Simulation summary

hexagonal UIrGe (No. 189) | r2SCAN meta-GGA (remark: the magnetic order is undecided) | total magnetic moment: 0.00 μB per formula unit
trigonal Mn4Nb2O9 (No. 165) | DFT (PBEsol) (remark: in its own antiferromagnetic order) | total magnetic moment: 0.00 μB per formula unit
BaB2C5 (Amm2) | r2SCAN+rVV10 | total magnetic moment: 0.00 μB per formula unit
rhombohedral Sc2In3Ti6S16 (No. 160) | r2SCAN meta-GGA | total magnetic moment: 0.00 μB per formula unit
KTi2F7 (Cmmm) | MGGAC (remark: another spin order may be lower) | total magnetic moment: 2.0 μB per formula unit
orthorhombic Pt3Ni3Cd2 (No. 47) | r2SCAN+rVV10 (remark: another spin order may be lower) | total magnetic moment: 2.49 μB per formula unit
TiTaFeCo (F-43m) | DFT (PBEsol) (remark: another spin order may be lower) | total magnetic moment: 1.70 μB per formula unit
HfZrC2 (P4/mmm) | DFT (PBEsol) | total magnetic moment: 0.00 μB per formula unit